DFT-r2SCAN predicts that SrCoZnGe2 [I-4m2] has a 3d orbital population per Co atom (occupied states) of 7.8, a barycentre of the filled part of the Co 3d band referenced to the Fermi energy of -2.34 eV, a 3d orbital population per Zn atom (occupied states) of 9.9, a barycentre of the filled part of the Zn 3d band referenced to the Fermi energy of -7.76 eV, a 4s orbital population per Ge atom (occupied states) of 1.6 and a barycentre of the filled part of the Ge 4s band referenced to the Fermi energy of -8.89 eV.

r²SCAN+U gives TlHg2UCl6 [Fm-3m] a 5f orbital population per U atom (occupied states) of 2.6, a VBM-referenced center of mass of the occupied U 5f partial DOS of -1.92 eV, a 3p orbital population per Cl atom (occupied states) of 5.2 and a VBM-referenced center of mass of the occupied Cl 3p partial DOS of -2.58 eV.

DFT-r2SCAN predicts that Mo2CoB2 [Immm] has a 4d orbital population per Mo atom (occupied states) of 5.1, a barycentre of the filled part of the Mo 4d band referenced to the Fermi energy of -3.49 eV, a 3d orbital population per Co atom (occupied states) of 7.8, a barycentre of the filled part of the Co 3d band referenced to the Fermi energy of -2.35 eV, a 2p orbital population per B atom (occupied states) of 2.5 and a barycentre of the filled part of the B 2p band referenced to the Fermi energy of -4.72 eV.

DFT-r2SCAN predicts that Mg3PdZn2 [Cmmm] has a 4d orbital population per Pd atom (occupied states) of 9.7, a barycentre of the filled part of the Pd 4d band referenced to the Fermi energy of -3.31 eV, a 3d orbital population per Zn atom (occupied states) of 10 and a barycentre of the filled part of the Zn 3d band referenced to the Fermi energy of -7.71 eV.